Simulation summary

Bi$_3$IrO$_7$ in Cmcm by DFT-r2SCAN => logarithmic volume derivative of the magnetic moment 3.74, bulk modulus (K) 150 GPa
BaPd3Rh4O12 in Im-3 by DFT-r2SCAN => logarithmic volume derivative of the magnetic moment 1.19, bulk modulus (K) 225 GPa
ScSn$_4$V$_6$ in R$\bar{3}$m by DFT-r2SCAN => logarithmic volume derivative of the magnetic moment 3.92, bulk modulus (K) 111 GPa
ErCu(TeO3)2Br in P21/c by DFT-r2SCAN (remark: 4f moments left out) => logarithmic volume derivative of the magnetic moment -0.07, bulk modulus (K) 48.7 GPa
CoCuTi in Cmcm by DFT-r2SCAN => logarithmic volume derivative of the magnetic moment 3.60, bulk modulus (K) 158 GPa
Mn5FeCo4 in P4/mmm by DFT-r2SCAN => logarithmic volume derivative of the magnetic moment 0.54, bulk modulus (K) 169 GPa
Nb$_4$Se$_{10}$W in R3m by r²SCAN+rVV10 => logarithmic volume derivative of the magnetic moment 1.01, bulk modulus (K) 35.7 GPa
GaMo4Se8 in F-43m by DFT-r2SCAN => logarithmic volume derivative of the magnetic moment 0.59, bulk modulus (K) 83.4 GPa
Co$_2$P$_4$Zr$_9$ in P4/mbm by DFT-r2SCAN => logarithmic volume derivative of the magnetic moment 2.14, bulk modulus (K) 142 GPa
FeIr2 in C2/m by DFT-r2SCAN => logarithmic volume derivative of the magnetic moment 0.91, bulk modulus (K) 278 GPa
Ni$_3$Ru$_3$Ta$_2$ in Pmmm by DFT-r2SCAN => logarithmic volume derivative of the magnetic moment 9.64, bulk modulus (K) 267 GPa
FeS$_4$V$_2$ in C2/m by DFT-r2SCAN => logarithmic volume derivative of the magnetic moment 0.50, bulk modulus (K) 79.6 GPa
Ba6Pd2Cu in C2/m by r²SCAN+rVV10 => logarithmic volume derivative of the magnetic moment -1.15, bulk modulus (K) 11.9 GPa
Y3MnAu5 in R-3 by DFT-r2SCAN => logarithmic volume derivative of the magnetic moment 0.25, bulk modulus (K) 99.1 GPa
Cr$_2$FeN in Cmcm by DFT-r2SCAN => logarithmic volume derivative of the magnetic moment 1.39, bulk modulus (K) 136 GPa
FeSc$_6$Te$_2$ in P$\bar{6}$2m by DFT-r2SCAN => logarithmic volume derivative of the magnetic moment 0.99, bulk modulus (K) 70.3 GPa
Ca2Ag2F7 in C2/m by DFT-r2SCAN => logarithmic volume derivative of the magnetic moment -0.28, bulk modulus (K) 40.9 GPa